DFT results

| crystal | symmetry | case | theory | distance between the film's outermost nuclei [Å] | shortest distance between two atoms [Å] |
|---|---|---|---|---|---|
| cubic Cr1 H6 K2 Na1 (110) | Fm-3m, no. 225 | 11.4 Å thin film | r2SCAN | 10.77 | 1.696 |